Computed values

Ca2HgAsP in Cmc21 / DFT-HSE06 / computed smallest valence-to-conduction band separation at the same k-point 1.12 eV / computed band-gap energy (incl. SOC) 1.11 eV / computed smallest direct gap including spin–orbit coupling (SOC) 1.11 eV
Ti3PdAl2 in Cmmm / DFT-PBEsol / density of states N(E) averaged over approximately E_F ± 0.4 eV 0.992 states/eV per atom
In7AlP8 in F-43m, Fe_In, crystallographic site 4a located at 0, 0, 0 / r²SCAN+rVV10 with HSE06 band edges / E(0/−1) - E_VBM 1.07 eV / E_CBM - E(0/−1) 0.63 eV
Ba2Co3F10 in C2/m / DFT-HSE06 / maximum magnitude of the atomic-sphere moment μ(Co) 2.64 μ_B
RbNaCdF6 in P312 / DFT-r2SCAN / atomic volume 19.0 Å^3/atom
PuH2Cl8 in P-1 / DFT-HSE06 / computed smallest valence-to-conduction band separation at the same k-point 1.59 eV
K2Mg2AsP in P4mm, C_As / r²SCAN+rVV10 with HSE06 band edges / E(+1/0) - E_VBM 0.23 eV / E_CBM - E(+1/0) 2.04 eV / E(0/−1) - E_VBM 1.18 eV / E_CBM - E(0/−1) 1.09 eV
Hg3UF6 in P-31m / r²SCAN+rVV10 / absorptive part of the interband relative permittivity at 3 eV 0.33 / absorptive part of the interband relative permittivity at 5 eV 0.54
Zn3Sb4O6F6 in I-43m, (310) face, top layer O (out of O2F2), then Sb, Sb, OF2 (out of O2F2), ZnO2, O2F (out of O2F2) and Sb, from the bulk band edges / DFT-r2SCAN / conduction band minimum below the vacuum level 3.48 eV
MgPd2In6 in C2/m / DFT-r2SCAN / magnesium electric field gradient (V_zz) 2.33 ×10²¹ V/m² / EFG asymmetry (Mg) 0.54 / Mg NQCC (absolute value) 11.2 MHz / Mg NQR frequency ν_NQR (highest line) 3.21 MHz / palladium electric field gradient (V_zz) -1.97 ×10²¹ V/m² / EFG asymmetry (Pd) 0.78
zeta-Cu10Sb3 / DFT-r2SCAN / g(E_F) 0.21 per eV per atom
YAu8Zn2 in C2/m / DFT-r2SCAN / PDOS(E_F) of yttrium 4d orbitals per eV per atom of Y 0.39 / PDOS(E_F) of gold 5d orbitals per eV per atom of Au 0.048 / PDOS(E_F) of zinc 3d orbitals per eV per atom of Zn 0.004
YAsO in Imm2 / DFT-r2SCAN / ⟨V_Bader⟩(Y) 13.7 Å3 / ⟨V_Bader⟩(As) 26.8 Å3 / ⟨V_Bader⟩(O) 14.9 Å3
BiReO4 in Cmcm / DFT-r2SCAN / absorptive part of the interband relative permittivity at 3 eV 2.1 / absorptive part of the interband relative permittivity at 5 eV 5.2
NaPaCl6 in R-3 / DFT-r2SCAN / r²SCAN bandgap excluding SOC 2.99 eV
Li5Cr2V3O10 in P-1 / r²SCAN+U / MFP above which phonons contribute half of κ_L at 300 K from the Boltzmann transport equation with r²SCAN+U 37.4 nm / four-phonon scattering fraction for heat-carrying modes at 300 K from the Boltzmann transport equation with r2SCAN+U 5.4 %
Sc6GeC2S3 in C2/m / DFT-r2SCAN / ρλ along the worst axis 75.4 ×10⁻¹⁶ Ω m²
ZnGaAlTe2Se2 in P1, holes / r²SCAN + spin-orbit coupling / (S²σ/τ)_max at T = 300 K subject to abs(S) ≥ 100 μV/K 5.6 ×10¹⁰ W/(m K² s) / (S²σ/τ)_max at T = 600 K subject to abs(S) ≥ 100 μV/K 24 ×10¹⁰ W/(m K² s)
CdHgZn3Te5 in R3m / Stillinger-Weber (force field) / atomic volume 30.4 Å^3/atom
SrPd4In2Ga in R-3m / DFT-r2SCAN / strontium electric field gradient (V_zz) -3.03 ×10²¹ V/m² / EFG asymmetry (Sr) 0.00 / Sr NQCC (absolute value) 22.3 MHz / Sr NQR frequency ν_NQR (highest line) 3.72 MHz / indium electric field gradient (V_zz) 10.9 ×10²¹ V/m² / EFG asymmetry (In) 0.00
Ag4OF3 in C2/m / DFT-r2SCAN / shortest Ag–O bond length 2.13 Å / shortest Ag–F bond length 2.34 Å
Nb2Co2AlSb in I-42d / DFT-r2SCAN / effective mass of electrons 0.36 m₀
Zr4CO in Pnc2 / DFT-r2SCAN / ρλ along the worst axis 29.5 ×10⁻¹⁶ Ω m²
Pmnb Li2MnSiO4 / r²SCAN+U shifted to the HSE06 gap / long-wavelength refractive index 1.67 / electronic contribution to the dielectric constant 2.79 / RI at 589 nm 1.69 / birefringence in the long-wavelength limit 0.017 / birefringence Δn at 589 nm 0.018 / Abbe value 54
LiMgPO4 in Pnma / HSEsol / computed bandgap 7.63 eV
C30H34 in P-1 / DFT-HSE06 / computed smallest valence-to-conduction band separation at the same k-point 1.45 eV / computed band-gap energy (incl. SOC) 1.45 eV
Pd2VAl in P4/mmm / DFT-r2SCAN / PDOS(E_F) of palladium 4d orbitals per eV per atom of Pd 0.27 / PDOS(E_F) of vanadium 3d orbitals per eV per atom of V 0.92 / PDOS(E_F) of aluminum 3p orbitals per eV per atom of Al 0.19
Sr2IrSi2 in C2/m / DFT-r2SCAN / g(E_F) 0.34 per eV per atom
Ni2B in I4/mcm, dilute Cu solute / DFT-r2SCAN (remark: it replaces Ni; with a chemical potential of -0.31 eV for the replaced atom) / solution energy relative to the elemental solute 0.22 eV
TaRuB in Pmma, recoil-free γ-ray resonance absorption by ruthenium-99 / DFT-r2SCAN / mean IS (vs. metallic Ru) -0.09 mm/s
KNb4O5F in P4/mmm / DFT-r2SCAN / bulk elastic modulus 161 GPa
Al (111) on a MgO (001) substrate / r²SCAN+rVV10 with HSE06 band edges / E_c − E_F at the interface 2.64 eV